formula; space group; system; functional; remark; result
Pb5SrS6; C2/m, no. 12; -; r2SCAN+rVV10; -; calculated SOC-corrected minimum direct gap 0.77 eV
Sr5P3H; P63/mcm, no. 193; -; r2SCAN+rVV10; -; "formation energy relative to the convex hull 0.0 meV/atom; cohesive energy Ec 3.74 eV per atom; density 3.83 g cm⁻³"
VMo7; P4/mmm; -; DFT-PBEsol; -; "electronic DOS in a window of about ±0.2 eV centered on the Fermi energy 0.577 states/eV per atom; Hill shear modulus 122.0 GPa; Hill-averaged Young's modulus 318.3 GPa; elastic stiffness coefficient c11 424.6 GPa; elastic stiffness coefficient c12 217.8 GPa; elastic stiffness coefficient c13 169.0 GPa"
PdSb2S4; P21/c, no. 14; -; r2SCAN with spin–orbit coupling; The undoped crystal's own electrons and holes change the coefficient by 10 μV/K or more up to 10¹⁹ per cm³ at 900 K, and the second set's often at heavier doping and lower temperature too. Those values hang on the gap, and on giving electrons and holes the same relaxation time. r2SCAN usually makes a gap too narrow. HSE06 gives these bands a gap of 1.40 eV; "carrier concentration n = p in the undoped material at 600 K 4.6e+16 cm⁻³; carrier concentration n = p in the undoped material at 900 K 1.3e+18 cm⁻³"
ErZrSb; I4/mmm; -; DFT (r2SCAN); -; "Vzz at the Zr nucleus -2.03 ×10²¹ V/m²; Zr-site field-gradient asymmetry parameter 0.72; Zr quadrupolar coupling magnitude 8.62 MHz; max. NQR freq. (Zr) 2.39 MHz; Vzz at the Sb nucleus 1.99 ×10²¹ V/m²; Sb-site field-gradient asymmetry parameter 0.00"
Ga4HgSb4Te; Cm, no. 8; -; DFT (r2SCAN); -; atomic volume 30 Å³ per atom
ordered LiTa0.75Nb0.25O3; R3, no. 146; F incorporated on the O sublattice, 9b position, fractional coordinates 0.05, 0.7, 0.36, optimal growth conditions for forming the defect; r2SCAN with HSE06 band edges; further charges may be stable; formation energy with the Fermi level at midgap -0.82 eV
monoclinic TaBiBa2O6; -; -; DFT (r2SCAN); -; bulk modulus K 137 GPa
Al2InMn; P4/nmm, no. 129; -; DFT (r2SCAN); -; atomic volume 18 Å³ per atom
Al3Pt2V; Pmma, no. 51; -; DFT (r2SCAN); -; atomic volume 15 Å³ per atom
RhPCl2; -; two-dimensional (2D) nanosheet; DFT-PBEsol; -; "calculated largest energy gap near the Fermi level 2.012 eV; calculated energy gap between occupied and unoccupied states 2.012 eV"
GaIr6Fe5; Cmmm, no. 65; -; DFT (r2SCAN); -; "mean Bader atomic volume of iron 9.2 Å3; mean Bader atomic volume of iridium 17.7 Å3; mean Bader atomic volume of gallium 9.7 Å3"
BaTiO3 (100) [Amm2] on top of HfSiO4 (110) [I41/amd]; -; -; r2SCAN+rVV10 with HSE06 band edges; -; "valence band offset ΔEv (positive if lower in HfSiO4) 0.54 eV; conduction band offset ΔEc (positive if lower in HfSiO4) -3.24 eV"
Ti3Si; P42/n, no. 86; -; DFT (r2SCAN); -; formation enthalpy -0.5 eV per atom
C2H13B11KNO; C2/m, no. 12; -; r2SCAN+rVV10; -; "mean net atomic charge of K from Bader analysis 0.89 e; mean net atomic charge of B from Bader analysis 0.70 e; mean net atomic charge of C from Bader analysis 0.09 e; mean net atomic charge of O from Bader analysis -1.26 e; mean net atomic charge of N from Bader analysis -1.32 e; mean net atomic charge of H from Bader analysis -0.48 e"
GaCo3Mg2; -; (10-10)-oriented film, approximately 8 Å thick, indexed in the ordered unit cell, with Ru on the outermost Co sites; DFT (r2SCAN); -; net magnetization 0.7 μB per atom
CsF2; I4/mmm; +3.6% shear strain between [110] and [001]; hybrid DFT (HSE06); -; calculated band gap Eg 0.0 eV
Y2Ir3GaSi4; P-4m2; -; DFT (r2SCAN); -; electronic density of states at the Fermi level N(EF) 0.44 per eV per atom
Pm16TeSe7O48; P-1; -; DFT (r2SCAN); -; formation enthalpy -2.5 eV per atom
V2SrAs2; I4/mmm, no. 139; -; DFT (r2SCAN); -; net magnetization 0.0 μB per atom
SrAcPt2; Amm2; -; DFT (r2SCAN); -; "ħω_p 4.21 eV; RMS Fermi velocity 6.29 ×10⁵ m/s; product of electrical resistivity ρ and carrier mean free path λ 18.3 ×10⁻¹⁶ Ω m²; minimum unscreened plasma frequency 3.85 eV; largest intraband plasma frequency 4.60 eV; electrical resistivity times electron mean free path (ρ·λ) for transport along the best axis 16.4 ×10⁻¹⁶ Ω m²"
AmPa4O10; R-3m, no. 166; -; DFT (r2SCAN); -; formation enthalpy -3.8 eV per atom
tetragonal BaTiO3; P4mm; interstitial Mo; hybrid DFT (HSE06); "further charges may be stable; By its imaginary polar vibration the perfect crystal would distort at 0 K, and these numbers are for the undistorted form"; "trap level Et − Ev (+/2+) 2.90 eV; trap depth Ec − Et (+/2+) 0.45 eV"
Fe (110) [Im-3m]/CuInTe2 (110) [I-42d]; -; -; r2SCAN+rVV10; this method failed a lab check: work of separation; work of interfacial separation 1.98 J m-2